{"formula": "BaSrMnWO6", "sg": "F-43m, No. 216", "xc": "r2SCAN+U", "energy above hull (E_hull) [meV/atom]": 19, "D_calc [g/cc]": 6.89}
{"formula": "bonattite (CuSO4·3H2O)", "xc": "r²SCAN", "remark": "the magnetic order is undecided", "largest local moment [μB]": 0.74, "J_s [T]": 0.09, "E(lowest non-FM order) − E(FM) [meV per magnetic atom]": 0.0}
{"formula": "Ca2La3Rh2", "sg": "C2/m, No. 12", "xc": "r²SCAN", "imaginary part of the interband dielectric function at 3 eV": 11, "imaginary part of the interband dielectric function at 5 eV": 5.5}
{"formula": "Mo2C", "sg": "P-31m, No. 162", "xc": "TM", "heat of formation [eV/atom]": -0.18, "expt.": "Mo2C (phase not stated): formation enthalpy = -11 kcal/mol (298 K, combustion calorimetry)"}
{"formula": "Cr6AlSi", "sg": "P4/mmm, No. 123", "xc": "PBEsol", "remark": "doubtful", "atomic volume [A^3/atom]": 11.8}
{"formula": "LaZn2Al", "sg": "Cmcm", "xc": "r²SCAN", "V_zz(La) [×10²¹ V/m²]": 2.88, "electric field gradient asymmetry η at the lanthanum nucleus": 0.92, "magnitude of e²qQ/h at the La site [MHz]": 14.4, "max. NQR freq. (La) [MHz]": 2.80, "V_zz(Zn) [×10²¹ V/m²]": -2.26, "electric field gradient asymmetry η at the zinc nucleus": 0.12}
{"formula": "Zn3MnCr8Se16", "sg": "R3m, No. 160", "xc": "r²SCAN", "energy above hull (E_hull) [meV/atom]": 0.0, "cohesive energy of the solid [eV/atom]": 3.59, "D_calc [g/cc]": 5.43}
{"formula": "amorphous Hf67Si26Zr7 oxide", "xc": "r2SCAN+rVV10", "remark": "a learned potential made the glass", "ε_∞": 3.74, "zero-frequency dielectric constant": 14.9}
{"formula": "Ca2Sn3Al", "sg": "Cm, No. 8", "xc": "PBEsol", "heat of formation [eV/atom]": -0.45}
{"formula": "Sn4(PO4)3", "sg": "R3c, No. 161", "xc": "r²SCAN", "average Sn Bader charge [e]": 1.57, "average P Bader charge [e]": 3.88, "average O Bader charge [e]": -1.49}
{"formula": "CuCrO4", "sg": "Cmcm, No. 63", "case": "uniaxial strain ε = +1.6% along [100]", "xc": "r²SCAN", "average nearest-neighbor distance ⟨d_NN⟩ [Å]": 1.709, "shortest O nearest-neighbour distance [Å]": 1.643, "longest O bond length in the first coordination shell [Å]": 1.699, "average transverse strain [%]": -0.617}
{"formula": "ZnSbAs", "sg": "P41212", "case": "temperature: 600, bands: hse06, carriers: electrons, doping: 19", "xc": "perturbation theory (r2SCAN)", "electronic dielectric constant supplied to AMSET": 11.7}
{"formula": "La6PtS5", "sg": "C2/m, No. 12", "xc": "r2SCAN+rVV10", "L*": 58, "a* (CIELAB colour)": 31, "color parameter b*": 20, "C* value in CIELAB color space": 37}
{"formula": "LuOI", "sg": "P4/nmm, No. 129", "xc": "r2SCAN+rVV10", "occupation n_5p per I atom": 5.3, "barycentre of the filled part of the I 5p band referenced to the valence band edge E_v [eV]": -1.68}
{"formula": "HgGe2(BO3)2", "sg": "P21/c", "xc": "HSE06", "computed energy gap [eV]": 4.23}
{"formula": "AgCdCr2V2Se8", "sg": "Imm2", "xc": "r2SCAN+rVV10", "magnetic moment per atom [μB/atom]": 0.65}
{"formula": "Cu3Cr(PO4)4", "sg": "Pm, No. 6", "xc": "r²SCAN", "J_s [T]": 0.12}
{"formula": "Ir5InGa4", "sg": "P4/mmm, No. 123", "xc": "r²SCAN", "L*": 74, "a* (CIELAB colour)": 0.00, "color parameter b*": 6, "C* value in CIELAB color space": 6}
{"formula": "filled skutterudite PrOs4Sb12", "case": "Mössbauer hyperfine parameters of 121Sb", "xc": "r²SCAN", "Sb Mössbauer shift δ (w.r.t. InSb) [mm/s]": 0.05, "quadrupole coupling eQV_zz at the Sb site [mm/s]": 8.82, "V_zz(Sb) [×10²¹ V/m²]": -20.1, "electric field gradient asymmetry η at the antimony nucleus": 0.47}
{"formula": "Ba2SrAl2Si2", "sg": "Immm", "xc": "r²SCAN", "ħω_p [eV]": 2.16, "Fermi velocity v_F (rms) [×10⁵ m/s]": 4.21, "ρ·λ [×10⁻¹⁶ Ω m²]": 45.1, "smallest intraband plasma frequency [eV]": 0.63, "maximum plasma energy ħω_p [eV]": 3.03, "product of bulk resistivity and mean free path (ρ_0λ) along the optimal axis [×10⁻¹⁶ Ω m²]": 23.7}
{"formula": "Ba2Ta15O32", "sg": "R-3, No. 148", "case": "neutral V_O center", "xc": "r²SCAN", "total magnetic moment change ΔM upon vacancy formation [μB]": 0.00}
{"formula": "(1 1 0) Mg2VO4 surface", "sg": "I41/amd, No. 141", "case": "top layer half a plane of Mg2O4, then V", "xc": "r2SCAN+U", "V magnetic moment (topmost sites, within atomic spheres) [μB]": 0.01}
{"formula": "HfNb2Fe", "sg": "Cmcm, No. 63", "xc": "r²SCAN", "magnetic moment per atom [μB/atom]": 0.14}
{"formula": "BaGaF5", "sg": "P212121", "case": "Sn on Ga's site", "xc": "r2SCAN with HSE06 band edges", "(+1/-1) thermodynamic transition level above the valence band edge [eV]": 5.75, "(+1/-1) thermodynamic transition level below the conduction band edge [eV]": 2.79}